Simulation summary

BiIn3S6 (P21/m), electrons / r2SCAN + spin-orbit coupling / Seebeck coefficient at 900 K (doping 1e+18 per cm³) -662 μV/K / Seebeck coefficient at 900 K (doping 1e+19 per cm³) -464 μV/K / Seebeck coefficient at 900 K (doping 1e+20 per cm³) -267 μV/K / Seebeck coefficient at 900 K (doping 1e+21 per cm³) -88 μV/K
hexagonal BN(0001) on a tetragonal BaCu2O2(101) substrate / r2SCAN+rVV10 with HSE06 band edges / valence offset (film less substrate) -3.07 eV / conduction offset (film less substrate) -0.137 eV
gallium(III) phosphide (F-43m), Co hopping between interstitial positions, zinc-blende, neutral charge state, unpaired electrons: 1 / HSE06 (remark: The search reached its limit of time before it had tried every likely hop, so a lower path is likelier than usual) / migration barrier (in all three dimensions) 0.36 eV
Ba2Pt3PdZn4 (P-4m2) / r2SCAN+D3(BJ)-ATM / density of states within about 0.4 eV of the Fermi level 0.317 states/eV per atom